First-principles data

[VASP (PBEsol with hybrid band edges)] SnSe:Na ([Na] = 10^18.8 cm⁻³, growth temperature 660 °C, anion share 1): log10 of the p-type carrier density in 1/cm³ = 19.66, acceptor ionization energy E_A = 0.00163 eV, log₁₀ of the concentration of compensating charges in cm⁻³ = 15.64, dopant supersaturation = -0.470 eV
[our DFT code (r²SCAN)] GaSe, doped with 10^18.5 cm⁻³ Zn, grown at 900 °C with anion share 0.7: log10 of the p-type carrier density in 1/cm³ = 17.67, log₁₀ of the concentration of compensating charges in cm⁻³ = 15.45, solid solubility as log10(atoms/cm³) = 18.84, dopant supersaturation = -0.133 eV